crystal  symmetry  theory  lowest optical phonon at the zone centre (negative if imaginary) [cm⁻¹]
hexagonal GaTe  P63/mmc  rVV10  21.32